La₂InH₂ [I4/mmm] by DFT-r2SCAN => total magnetic moment per formula unit 0.00 μB
Cr4O5 [I-4m2] by DFT-r2SCAN => total magnetic moment per formula unit 0.00 μB
CsNiSi₃O₈ [C2] by DFT-r2SCAN => total magnetic moment per formula unit 0.00 μB
Cs2Pt [P63/mmc] by HSEsol => total magnetic moment per formula unit 0.00 μB
GaOF [Pnma] by r2SCAN+rVV10 => total magnetic moment per formula unit 0.00 μB
Co₂Au₅Si [Pbam] by optB86b-vdW (remark: another spin order may be lower) => total magnetic moment per formula unit 1.74 μB
SrCuPt₂O₆ [Cmmm] by r2SCAN+U => total magnetic moment per formula unit 0.00 μB
LaCu₁₈Sc₁₇O₃₆ [P-3m1] by r2SCANh => total magnetic moment per formula unit 0.00 μB
Co5NiCu2 [P2/m] by DFT (LDA) (remark: another spin order may be lower) => total magnetic moment per formula unit 8.09 μB
Y2Pd [I4/mcm] by DFT-r2SCAN (remark: the magnetic order is undecided) => total magnetic moment per formula unit 1.49 μB
Mn₂SbBr [R3m] by rev-vdW-DF2 => total magnetic moment per formula unit 0.01 μB
Li₂CdSn₂ [I4₁/amd] by r2SCAN+rVV10 => total magnetic moment per formula unit 0.00 μB